## NaSr2AsF10 (Cmcm, #63)
r²SCAN results
atomic volume: 13 A^3/atom

## HfPt2Se5Te (P3m1)
rVV10 results
atomic volume: 24 A^3/atom